Computed values

GW (G0W0 from r2SCAN) predicts that Al$_2$Se$_2$S (No. 44) (start: r²SCAN) has a calculated band-gap energy of 3.9 eV. HSE06 gives WPd4 (I4/m) a calculated band-gap energy of 0.0 eV.